DFT results

hexagonal WSi2 (space group P6222) | r2SCAN | ρ 9.96 g cm⁻³ | energy above the lowest-energy combination of other phases 72 meV/atom | cohesive energy per atom 6.01 eV per atom; vs lab value: density 10.12 g/cm³ (CrSi2 type (C40), X-ray density)
MnBr2 (space group P-3m1) | r²SCAN+U+rVV10 | ρ 4.42 g cm⁻³ | energy above the lowest-energy combination of other phases -331 meV/atom; vs lab value: density 4.385 g/cm³ (298 K, specific gravity 25/4 C)
SrLa3Mg4 (space group I4/mmm, #139) | r2SCAN | ρ 3.817 g cm⁻³ | mean NN distance 3.444 Å | lattice constant a 8.029 Å | length of lattice vector c 16.24 Å
LiFeRh4Al6 (space group P-3m1, #164) | r2SCAN | ρ 6.69 g cm⁻³ | energy above the lowest-energy combination of other phases 19 meV/atom | cohesive energy per atom 4.99 eV per atom | DOS at EF 0.20 per eV per atom
GdScO3 (space group Pnma) | r2SCAN | ρ 6.65 g cm⁻³ | energy above the lowest-energy combination of other phases -6 meV/atom | cohesive energy per atom 7.10 eV per atom; vs lab value: density 6.638 g/cm³ (perovskite, from unit-cell volume)
Al2VO4 (space group P4122, #91) | r²SCAN+U | ρ 4.19 g cm⁻³ | energy above the lowest-energy combination of other phases 25 meV/atom
ThMnSi2 (space group Cmcm, #63) | r2SCAN | ρ 7.72 g cm⁻³ | energy above the lowest-energy combination of other phases 5 meV/atom | cohesive energy per atom 5.25 eV per atom | DOS at EF 0.60 per eV per atom
MnFeV2O8 (space group P1, #1) | r²SCAN+U | ρ 4.71 g cm⁻³
In2CrTe4 (space group P-3m1, #164) | r²SCAN+rVV10 | ρ 5.71 g cm⁻³
Li2Cu5Zn5 (space group P3m1, #156) | r2SCAN | ρ 7.23 g cm⁻³ | energy above the lowest-energy combination of other phases 25 meV/atom | cohesive energy per atom 2.61 eV per atom | DOS at EF 0.28 per eV per atom
Ba3Te4O11 (space group P-1, #2) | r²SCAN+rVV10 | ρ 5.60 g cm⁻³ | energy above the lowest-energy combination of other phases -12 meV/atom | cohesive energy per atom 4.67 eV per atom
strontium zinc oxide (space group Pnma, #62) | r2SCAN | ρ 5.59 g cm⁻³ | energy above the lowest-energy combination of other phases -13 meV/atom | cohesive energy per atom 4.56 eV per atom
TiAu6 (space group I4/mmm, #139) | r2SCAN | ρ 15.60 g cm⁻³ | energy above the lowest-energy combination of other phases 241 meV/atom | cohesive energy per atom 3.58 eV per atom | DOS at EF 0.40 per eV per atom
a-SnO2-In2O3-Ga2O3 (molar ratio 83.7:9.9:6.4) | r²SCAN+rVV10 (remark: a learned potential made the glass) | mass density 6.412 g cm⁻³ | Young's modulus of elasticity 121.214 GPa | average number of nearest neighbors per cation 5.717 | mean bond distance 2.067 Å | energy of formation ΔEf -1.764 eV per atom
Au5Cd8 (space group I-43m, #217) | r2SCAN | ρ 12.51 g cm⁻³ | energy above the lowest-energy combination of other phases 48 meV/atom | cohesive energy per atom 2.14 eV per atom | DOS at EF 0.14 per eV per atom
OsZn8Ge7As12P4 (space group P1, #1) | r2SCAN | ρ 5.36 g cm⁻³ | energy above the lowest-energy combination of other phases 75 meV/atom | cohesive energy per atom 3.16 eV per atom
PdHgSn (space group F-43m, #216) | r2SCAN | ρ 10.63 g cm⁻³ | energy above the lowest-energy combination of other phases 119 meV/atom | cohesive energy per atom 2.82 eV per atom | DOS at EF 0.44 per eV per atom
VRhCoNi (space group Pmmm, #47) | PBEsol | ρ 9.746 g cm⁻³ | mean NN distance 2.526 Å | lattice constant a 3.522 Å | b lattice parameter 3.623 Å | length of lattice vector c 3.625 Å | ⟨d⟩ from the Ni site to its 12 NNs 2.539 Å
P2Te4O13 (space group P21/c, #14) | r²SCAN+rVV10 | ρ 4.99 g cm⁻³ | energy above the lowest-energy combination of other phases -7 meV/atom | cohesive energy per atom 4.45 eV per atom; vs lab value: density 4.9 g/cm³ (measured density)
Rb6Si10O23 (space group Amm2, #38) | r²SCAN+rVV10 | ρ 3.21 g cm⁻³ | energy above the lowest-energy combination of other phases -2 meV/atom | cohesive energy per atom 5.91 eV per atom
LiMn2Pd3 (space group P2/m, #10) | r2SCAN | ρ 8.38 g cm⁻³ | energy above the lowest-energy combination of other phases 4 meV/atom | cohesive energy per atom 3.89 eV per atom | DOS at EF 0.26 per eV per atom
Na6FeS4 (space group P63mc, #186) | r2SCAN | ρ 2.27 g cm⁻³
CsBa2Pd2Si15 (space group F-43m, #216) | r2SCAN | ρ 4.04 g cm⁻³ | energy above the lowest-energy combination of other phases 89 meV/atom | cohesive energy per atom 4.34 eV per atom | DOS at EF 0.36 per eV per atom
Bi2TeS2 (space group Pnma, #62) | r²SCAN+rVV10 | ρ 6.78 g cm⁻³ | energy above the lowest-energy combination of other phases 55 meV/atom | cohesive energy per atom 3.09 eV per atom
PdTl2 (space group I4/mcm) | r2SCAN | ρ 12.65 g cm⁻³ | energy above the lowest-energy combination of other phases 5 meV/atom | cohesive energy per atom 2.92 eV per atom | DOS at EF 0.40 per eV per atom
bismuth chloride (space group Pnma, #62), spin-paired calculation | r²SCAN+rVV10 | ρ 5.04 g cm⁻³ | cohesive energy per atom 2.84 eV per atom; vs lab value: BiCl3 (phase not stated): density 4.75 g/cm³ (298 K), cohesive energy 2.47 eV per atom (heats of formation)
MgV3O7 (space group Pnma, #62) | r²SCAN+U | ρ 3.65 g cm⁻³ | energy above the lowest-energy combination of other phases 30 meV/atom
amorphous Si58Sr28Al8Ti6 oxide | a learned potential | mass density 3.032 g cm⁻³ | atomic number density ρ0 67.288 atoms/nm³ | coordination number averaged over all cations 4.872
a-Al0.37Sr0.35Si0.28O1.16N0.2 | r²SCAN+rVV10 (remark: a learned potential made the glass) | mass density 3.493 g cm⁻³ | Young's modulus of elasticity 88.427 GPa | average number of nearest neighbors per cation 5.028 | mean bond distance 2.153 Å | energy of formation ΔEf -2.921 eV per atom
a-SiO2–B2O3–ZnO–CaO (62.4 mol% SiO2, 15.6 mol% B2O3, 16.2 mol% ZnO, 5.8 mol% CaO) | r²SCAN+rVV10 (remark: a learned potential made the glass) | mass density 2.406 g cm⁻³ | Young's modulus of elasticity 48.523 GPa | average number of nearest neighbors per cation 3.788 | mean bond distance 1.666 Å | energy of formation ΔEf -2.711 eV per atom
NdPt2B (space group P6222, #180) | r2SCAN | ρ 13.19 g cm⁻³ | energy above the lowest-energy combination of other phases -62 meV/atom | DOS at EF 0.25 per eV per atom
Bi3Sb2Te (space group P-3m1, #164) | PBEsol | ρ 8.740 g cm⁻³ | mean NN distance 3.139 Å | lattice constant a 4.525 Å | length of lattice vector c 10.69 Å | ⟨d⟩ from the Bi site to its 6 NNs 3.163 Å